Computed values

crystal & space group & case & functional & remark & result \\
\hline
zinc-blende GaAs & F-43m & Ga on As's site next to a vacancy of As & HSE & Ga_As–v_As(-3) can rearrange into a lower defect; Ga_As–v_As can rearrange into a lower defect & defect magnetic moment μ in the q = -3 state 0 μ_B \\
bixbyite indium oxide & - & Hf$_{\mathrm{In}}$–Mo$_{\mathrm{In}}$ & HSE & Hf_In–Mo_In(+4) may not be converged & defect magnetic moment μ in the q = +4 state 0 μ_B \\
diamond-cubic Ge & Fd-3m & N on Ge's site next to interstitial F & HSE & - & defect magnetic moment μ in the q = 0 state 0 μ_B \\
zircon-type hafnium silicate & - & Si$_{\mathrm{Hf}}$–V$_{\mathrm{Hf}}$ & HSE & Si_Hf–v_Hf(-4) may not be converged & defect magnetic moment μ in the q = -4 state 0 μ_B \\